- PbCu<sub>4</sub>As<sub>3</sub>O<sub>12</sub> [P-1]: HSE06 largest unsigned sphere-projected magnetic moment among copper sites 0.77 μB
- MgHg2Te3 [Cc]: G0W0 with spin-orbit coupling calculated band gap 0.96 eV